Calculated properties

With HSE, we obtain for MgRuO4 (P2/c) a max abs(m) in Ru atomic spheres of 0.91 μB and a max abs(m) in O atomic spheres of 0.22 μB.

Calculations on FrMoO3F (P41) with HSE yield a calculated lowest direct bandgap of 4.65 eV.

With r²SCAN, we obtain for Ni2Co7Sc3 (R-3m) a V_zz(Ni) of 0.24 ×10²¹ V/m², an electric field gradient asymmetry η at the nickel nucleus of 0.00, a magnitude of the Ni quadrupole coupling constant of 0.955 MHz and a highest nuclear quadrupole resonance frequency of nickel of 0.477 MHz.

Calculations on NiSrTeO6 (P312) with r2SCAN+U yield a phonon free energy at 50 K of 74 meV atom⁻¹, a phonon free energy at 100 K of 73 meV atom⁻¹, a phonon free energy at 200 K of 65 meV atom⁻¹, a phonon free energy at 298 K of 50 meV atom⁻¹, a phonon free energy at 600 K of -30 meV atom⁻¹ and a phonon free energy at 1000 K of -189 meV atom⁻¹.

Calculations on LuHgPb (Cmmm) with r²SCAN yield a formation energy per atom of -0.33 eV/atom.

Calculations on thorium titanate (ThTi2O6) (C2/c) (at 600 K) with r²SCAN yield a phonon frequency below which 50% of the heat is carried of 57 cm-1 and a phonon frequency below which 90% of the heat is carried of 291 cm-1.

Calculations on CdMg2P2 (P3m1) with GGA-PBEsol yield a mean atomic volume of 19.6 Å³/atom.

With r²SCAN, we obtain for Zn9Pd9Si2 (I4mm) a ρ_calc of 9.38 g/cm3, a decomposition energy ΔE_d (compound minus competing phases) of 34 meV atom⁻¹, an E_coh of 3.48 eV/atom and a density of states at the Fermi level of 0.30 per eV per atom.